DFT results

r2SCAN+D3(BJ) run on As2SSe2 (space group R-3m), biaxial ε_∥ = -2.25%, (0001) plane finished: volume = 21.4 Å3/atom
DFT (r2SCAN) run on TiMo3Fe8 (space group P3m1) finished: principal component of the electric field gradient at the titanium site = 0.39 ×10²¹ V/m², EFG asymmetry parameter η at the Ti site = 0.00, Ti quadrupolar coupling constant C_Q (absolute value) = 2.32 MHz, Ti NQR frequency ν_NQR (highest line) = 0.497 MHz
r2SCAN+rVV10 with HSE06 band edges run on Cu2CdSnTe4 (space group I-42m), Li on Cd's site, in the growth that favours it most finished: energy of formation for net charge 0 with the electron chemical potential at the VBM = 0.41 eV, energy of formation for net charge -1 with the electron chemical potential at the VBM = 0.45 eV
SevenNet-0 (machine-learned potential) run on ZnZrO3 (space group R-3) finished: K_0 = 152 GPa
DFT (r2SCAN) run on Mg2BiH (space group Pnma) finished: m_h* along a = 0.15 m0, hole mass parallel to the c-axis = 0.49 m0, effective mass of holes in the b direction = 0.70 m0
DFT (r2SCAN) run on La4PdAu3 (space group Pmm2) finished: 5d orbital population per La atom (occupied states) = 2.2, occupied La 5d band centre relative to E_F = -2.14 eV, 4f orbital population per La atom (occupied states) = 0.2, occupied La 4f band centre relative to E_F = -2.18 eV, 4d orbital population per Pd atom (occupied states) = 9.2, occupied Pd 4d band centre relative to E_F = -3.18 eV
DFT (r2SCAN) run on Ca3PtAl3Si2 (space group P-62m) finished: NN Al–Si separation = 2.71 Å, NN Pt–Al separation = 2.71 Å, NN Ca–Pt separation = 2.94 Å
DFT (r2SCAN) run on CoPtGe (space group P21/m) finished: DOS at E_F with SOC = 0.45 per eV per atom
DFT (r2SCAN) run on Na3AsF6 (space group P21/c) finished: effective mass of holes in the b direction = 8.0 m0, out-of-plane hole effective mass (⊥ ab) = 18 m0, m_h* along a = 24 m0
DFT (r2SCAN) run on (100) LiZnPO4 surface (space group Pna21), top layer LiZnO2, then O finished: surface energy per unit area = 0.68 J m⁻²
PET-OMat-S (machine-learned potential) run on SrMg2Ag2 (space group I4/mmm) finished: elastic stiffness coefficient c44 = 18.85 GPa, Poisson's ratio (Voigt–Reuss–Hill average) = 0.333, longitudinal wave velocity of the polycrystalline aggregate = 3.494 km/s, transverse sound velocity v_t of the polycrystalline aggregate = 1.749 km/s, Debye characteristic temperature from elastic data = 198.5 K
DFT (r2SCAN) run on Na2PaPuS4 (space group P2/m) finished: ΔH_f = -1.83 eV per atom
DFT (r2SCAN) run on K3GaH2F4 (space group C2/m) finished: calculated minimum direct band gap = 6.392 eV
DFT (r2SCAN) run on Na3CeCr2Se6 (space group C2/m) finished: 5d orbital population per Ce atom (occupied states) = 1.8, 3d orbital population per Cr atom (occupied states) = 4.6, occupied Cr 3d band centre relative to E_F = -2.98 eV, 4p orbital population per Se atom (occupied states) = 4.8
DFT (LDA) run on SrHOCl (space group P63mc) finished: calculated E_gap = 4.72 eV
r2SCAN+DMFT at 600 K with a fixed double counting run on AcCo2Si2 (space group I4/mmm), double counting: fixed, bands: r2scan, kelvin: 600 finished: minimum of the magnetic-ion character at the VBM and at the CBM (DMFT, 0 if gapless or if the gap is set by a wide band) = 0.00 %
DFT (r2SCAN) run on La2Zn5Si3 (space group P4mm) finished: absorptive part of the interband relative permittivity at 0.5 eV = 83, absorptive part of the interband relative permittivity at 0.75 eV = 38, absorptive part of the interband relative permittivity at 1 eV = 32, absorptive part of the interband relative permittivity at 1.25 eV = 34, absorptive part of the interband relative permittivity at 1.5 eV = 26, absorptive part of the interband relative permittivity at 2 eV = 25
HISS+SOC run on Ti2NbAu (space group Fm-3m) finished: volume = 16.2 Å3/atom
DFT (r2SCAN) run on Co4NiAl5 (space group P4/mmm) finished: plasma frequency = 3.90 eV, √⟨v_F²⟩ = 4.73 ×10⁵ m/s, product of electrical resistivity ρ and carrier mean free path λ = 16.7 ×10⁻¹⁶ Ω m², minimum unscreened plasma frequency = 3.81 eV, ω_p,max = 3.94 eV, ρ × λ (best axis) = 16.3 ×10⁻¹⁶ Ω m²
HSE06+SOC run on ScSbS3 (space group P21/m), electrons finished: S (300 K, doping 1e+18 cm⁻³) = -507 uV/K, S (300 K, doping 1e+19 cm⁻³) = -312 uV/K, S (300 K, doping 1e+20 cm⁻³) = -135 uV/K, S (300 K, doping 1e+21 cm⁻³) = -24 uV/K
r2SCAN+SOC run on LuAsSe (space group Pnma), hole-type charge carriers (remark: The undoped crystal's own electrons and holes change the coefficient by 10 μV/K or more up to 10¹⁹ per cm³ at 300 K, up to 10²⁰ at 600 K and up to 10²⁰ at 900 K, and the second set's often at heavier doping and lower temperature too. Those values, of which some even have their sign reversed, hang on the gap, and on giving electrons and holes the same relaxation time. r2SCAN usually makes a gap too narrow) finished: S (900 K, doping 1e+18 cm⁻³) = -107 uV/K, S (900 K, doping 1e+19 cm⁻³) = -99 uV/K, S (900 K, doping 1e+20 cm⁻³) = -9 uV/K, S (900 K, doping 1e+21 cm⁻³) = 109 uV/K
r2SCAN with HSE06 band edges run on HfZrO4 (space group P21), F on O's site, site 2a at 0.43 0.14 0.37, in the growth that favours it most finished: energy of formation for net charge +1 with the electron chemical potential at the VBM = -4.28 eV, energy of formation for net charge 0 with the electron chemical potential at the VBM = 0.66 eV, energy of formation for net charge -1 with the electron chemical potential at the VBM = 6.08 eV
r2SCAN+rVV10 run on Sn3NbTe5 (space group Cm) finished: ρ = 6.48 g/cm3, E_compound − E_competing phases = 44 meV atom⁻¹, cohesive energy (E_coh) = 3.63 eV per atom, electronic density of states at the Fermi level N(E_F) = 0.19 per eV per atom
r2SCAN+D4 run on rhombohedral Sb2Te3 (space group R-3m) finished: ΔH_f = -0.13 eV per atom [experiment: formation enthalpy = -13.9 kcal/mol (298 K, EMF)]